DFT results

Cs$_2$NaV$_3$F$_{12}$ (R$\bar{3}$) was studied in HSE06, where its calculated band gap E$_g$ equals 3.3 eV.